Simulation summary

Within r2SCAN+rVV10, non-crystalline Se55Ge24Te21 (remark: a learned potential made the glass) is found to have a density d of 4.54 g/cm³.